DFT results

Ti6NbAlC4 in P-6m2; r2SCAN; unit cell volume 154.1 Å³; number of atoms in the cell 12; volume per atom 12.84 Å³
AuVC2O6 in R-3; LDA; unit cell volume (hexagonal axes) 306.6 Å³; number of atoms in the cell 30
AgAsSe in Pnma; r²SCAN+rVV10; unit cell volume (12 atoms) 301.1 Å³; volume per atom 25.09 Å³
Pd2S in I-43d; r²SCAN+rVV10; unit cell volume (Z = 12) 577.1 Å³
ThBe13 in Fm-3c; r2SCAN; unit cell volume 1110 Å³; number of atoms in the cell 112
SnGeSi2O8 in P3; rigid-ion Morse (force field); unit cell volume 229.6 Å³; number of atoms in the cell 12
B2NAs in P-6m2; r²SCAN+rVV10; unit cell volume 54.03 Å³; number of formula units Z 1
MgZnNiTi3O9 in P3; r²SCAN+U; unit cell volume (30 atoms) 307.2 Å³; volume per atom 10.24 Å³
Ca2ZnO3 in Immm; rigid-ion Morse (force field); unit cell volume (Z = 2) 146.2 Å³
alpha-scandium; r²SCAN, at 300 K with vibrations; unit cell volume (2 atoms) 50.40 Å³; volume per atom 25.20 Å³
Fe2Ni8Ge in C2/m; r2SCAN; unit cell volume 241.8 Å³; number of formula units Z 2; volume per atom 10.99 Å³
Na4Bi3VSe8 in R-3m; r²SCAN+rVV10; unit cell volume (hexagonal axes, 48 atoms) 1206 Å³
Mg3ZnO4 in I-42m; LDA; unit cell volume 182.9 Å³; number of formula units Z 2
CaSrO4 in I422; PBE; unit cell volume 158.3 Å³; number of formula units Z 2; volume per atom 13.19 Å³
RbNaLi3Br5 in P2_1; r2SCAN; unit cell volume 605.8 Å³; number of formula units Z 2
CaSeF6 in R-3; r2SCAN; unit cell volume (hexagonal axes, Z = 3) 370.3 Å³
NiRu in P4/mmm; PET-OMat-S (machine-learned potential); unit cell volume (2 atoms) 24.67 Å³
Zr8Co2NiPd in P422; HSE06; unit cell volume 223.8 Å³; number of formula units Z 1; volume per atom 18.65 Å³
ordered Hf0.75Zr0.25O2 in P-4m2; PBEsol; unit cell volume 130.4 Å³; number of atoms in the cell 12
MgZrSe2 in P6_3/mmc; r²SCANh; unit cell volume 160.6 Å³; number of atoms in the cell 8
Y2Se3 in C2/c; r²SCAN+rVV10; unit cell volume (20 atoms) 570.0 Å³; volume per atom 28.50 Å³
Au3AgBi2In2 in Pmmm; HISS; unit cell volume (Z = 1) 177.9 Å³
Ca2BeP2 in Ibam; r²SCAN+rVV10; unit cell volume (Z = 4) 399.0 Å³; volume per atom 19.95 Å³
Sr2IrNiO6 in I4/m; PBE; unit cell volume 247.8 Å³; number of atoms in the cell 20